Calculated properties

Q: What does DFT-r2SCAN give for Ce3AgGeS7 (P63) (at 300 K)?
A: The median speed of the phonons responsible for heat conduction along the easiest heat-flow direction is 1.7 km/s and the κ-weighted median phonon lifetime for transport along the most conductive direction is 9.2 ps.

Q: What does DFT-r2SCAN give for BCo5Si2 (I4/mcm)?
A: The maximum local moment m_max is 1.44 μ_B, the saturation magnetization is 0.76 T, the magnitude of the spin polarisation P at the Fermi energy is 35 % and the E(lowest non-FM order) − E(FM) is 39 meV per magnetic atom.

Task: estimate the HSEsol result for InB3N2As2 (Pmm2).
Answer: calculated min. direct gap 0.496 eV

Q: What does r²SCAN+rVV10 shifted to the HSE06 gap give for HgLiNaTe2 (C2/m)?
A: The refractive index along a* (λ = 589 nm) is 3.00, the n (E ∥ c, λ = 589 nm) is 3.45 and the b-axis refractive index at 589 nm is 3.54.

Task: estimate the DFT-HSE06 result for F8Hg2RbTl (P2/m).
Answer: calculated band gap E_g 3.6 eV

Task: estimate the DFT-HSE06 result for AlBaCdF7 (P2/c).
Answer: calculated min. direct gap 7.30 eV

Q: What does r²SCAN+rVV10 give for BaCa2OSb2Sr (I4mm)?
A: The phonon cutoff frequency is 364 cm-1, the maximum longitudinal phonon frequency at the Gamma point is 342 cm-1, the first moment of the normalized phonon density of states is 150 cm-1, the θ_D (from mean phonon frequency) is 288 K, the width of the largest phonon bandgap is 0 cm-1 and the vibrational energy at 0 K is 27.9 meV atom⁻¹.

Q: What does DFT-r2SCAN give for GaLuO3 (R-3c)?
A: The volume is 13 A^3/atom.

Task: estimate the DFT-r2SCAN result for Cu2MgPd8 (C2/m).
Answer: enthalpy of formation -0.2 eV per atom

Task: estimate the DFT-r2SCAN result for amorphous Hf0.82Ta0.18O2.09 (remark: a learned potential made the glass).
Answer: ε(0) 19.094

Q: What does r²SCAN+U give for Cs3SrPu2O9 (Cm)?
A: The saturation magnetization is 0.043 T.

Q: What does r²SCAN+rVV10 give for Pd(001) on a NbN(001) substrate?
A: The work of interfacial separation per unit area is 2.94 J/m², the min(W_sep, 2γ_metal) is 2.94 J/m², the wetting angle is 66 degrees and the film–substrate separation is 1.99 Å.